* Mg2CoNpO6 (space group R3): r²SCAN+U effective density of states at the valence band edge at 300 K 2.4e+21 cm^-3, spacing between the uppermost valence band and the next one of like spin 0.00 eV, separation of the valence-band edges of the two spin channels 0.07 eV
* Y3NTe3 (space group P21/c), electrons: r²SCAN+SOC S (300 K, doping 1e+18 cm⁻³) -565 uV/K, S (300 K, doping 1e+19 cm⁻³) -368 uV/K, S (300 K, doping 1e+20 cm⁻³) -182 uV/K, S (300 K, doping 1e+21 cm⁻³) -58 uV/K